LiInO in No. 12 by DFT-PBEsol -> cell volume V (Z = 8) 389.4 Å³, volume per atom 16.23 Å³
face-centered cubic Ru by MACE-MPA-0 (machine-learned potential) -> cell volume (4 atoms) 56.14 Å³, volume per atom 14.04 Å³
Mg7GeN6 in No. 72 by PET-OMAD-S (machine-learned potential) -> cell volume 660.6 Å³, number of formula units Z 4, volume per atom 11.80 Å³
SiSn in F-43m by GFN1-xTB (tight binding) -> conventional cell volume 219.9 Å³, number of formula units Z 4
TaSiC2 in No. 156 by PET-OMAD-S (machine-learned potential) -> unit cell volume 48.88 Å³, number of atoms in the cell 4, volume per atom 12.22 Å³
B3 AlP by GFN1-xTB (tight binding) -> volume of the unit cell (8 atoms) 172.0 Å³
ordered Mg0.5Zn0.5S0.5Se0.5 in No. 10 by DFT-PBEsol -> unit-cell volume (8 atoms) 143.4 Å³, volume per atom 17.93 Å³
AlGa2N3 in No. 119 by MACE-MPA-0 (machine-learned potential) -> cell volume (Z = 2) 135.9 Å³
YRbCs2F6 in No. 2 by DFT (r2SCAN) -> cell volume V 499.4 Å³, number of atoms in the cell 20
AlFeSrSe4 in No. 125 by hybrid DFT (HSE06) -> unit cell volume 381.0 Å³, number of formula units Z 2
PtSb2 in Pnnm by hybrid DFT (HSE06) -> unit cell volume (6 atoms) 140.7 Å³
Fe8Mn in No. 139 by DFT (r2SCAN) -> volume of the unit cell (Z = 2) 213.8 Å³, volume per atom 11.88 Å³
skutterudite CoP3 by HSE06+D3 -> unit cell volume 433.3 Å³, number of formula units Z 8
In6YLa in No. 123 by DFT (r2SCAN) -> unit cell volume 206.1 Å³, number of formula units Z 1
AlNb2 in No. 164 by r2SCANh -> volume of the unit cell 51.90 Å³, number of formula units Z 1, volume per atom 17.30 Å³
MoNbCN in No. 156 by DFT-PBE -> cell volume V (Z = 1) 43.13 Å³